First-principles data

rhombohedral Ag2Br6Ru in R-3 by rev-vdW-DF2 -> volume of the unit cell (hexagonal axes) 701.6 Å³, number of formula units Z 3
cubic AuGeSc in F-43m by GGA-PBEsol -> volume of the conventional unit cell (12 atoms) 237.8 Å³, volume per atom 19.82 Å³
monoclinic AlGa2InO6 in Cm by SevenNet-l3i5+D3(BJ) (machine-learned potential) -> unit cell volume 226.1 Å³, number of formula units Z 2, volume per atom 11.31 Å³
monoclinic GeMn5O18Ti3 in Cm by r²SCAN -> unit cell volume (Z = 2) 547.6 Å³, volume per atom 10.14 Å³
tetragonal Mg2SiSnSr in I4mm by GGA-PBEsol -> cell volume (Z = 2) 247.5 Å³
rhombohedral CaCu4P2 in R-3m by r²SCAN -> unit-cell volume (hexagonal axes) 309.0 Å³, number of formula units Z 3
rhombohedral CuLaSe2 in R-3m by SevenNet-l3i5 (machine-learned potential) -> unit cell volume (hexagonal axes, 12 atoms) 406.9 Å³, volume per atom 33.90 Å³
rhombohedral ordered Si0.5Ge0.5 in R3m by GGA-PBE -> unit cell volume (hexagonal axes, 24 atoms) 530.6 Å³, volume per atom 22.11 Å³
cubic AlMn in Pm-3m by r²SCAN -> cell volume 27.70 Å³, number of atoms in the cell 2
P in Pa-3 by rev-vdW-DF2 -> unit-cell volume (8 atoms) 261.1 Å³
Ca4MnF10 in R-3m by r²SCAN+U -> cell volume V (hexagonal axes) 586.4 Å³, number of formula units Z 3
BC8 C by rSCAN -> unit cell volume (16 atoms) 88.62 Å³, volume per atom 5.539 Å³
Bi2OSe2 in Cmc21 by GGA-PBEsol -> unit cell volume 478.7 Å³, number of atoms in the cell 20, volume per atom 23.94 Å³
trigonal AuCdLaSb2 in P3m1 by HSE -> unit cell volume (5 atoms) 149.2 Å³, volume per atom 29.83 Å³
tetragonal Ba2Gd5H12 in I4/mmm by r²SCAN -> conventional cell volume 598.9 Å³, number of formula units Z 2
tetragonal Ag3Ca2Ga4Sn in P-4m2 by r²SCAN -> unit cell volume (Z = 1) 211.7 Å³
monoclinic Hf2MnS6Tl2 in C2/m by r²SCAN -> cell volume V 542.5 Å³, number of formula units Z 2
monoclinic HgMgTe4Zn2 in Pm by r²SCAN -> unit-cell volume 252.0 Å³, number of formula units Z 1
hexagonal CW by GGA-PBEsol -> unit cell volume 20.60 Å³, number of atoms in the cell 2, volume per atom 10.30 Å³
trigonal AsCaMg2P in P3m1 by GGA-PBEsol -> unit cell volume 110.0 Å³, number of atoms in the cell 5
tetragonal BeMn2 in I4/mcm by r²SCAN -> unit cell volume (Z = 4) 136.3 Å³
hexagonal MnSe2Zr6 in P-62m by r²SCAN -> conventional cell volume 177.5 Å³, number of formula units Z 1
monoclinic Cd2PbSSe3Zn in Pm by GGA-PBEsol -> cell volume V (8 atoms) 216.6 Å³
ellisite (AsS3Tl3) by r²SCANh -> volume of the conventional unit cell (hexagonal axes) 584.6 Å³, number of atoms in the cell 21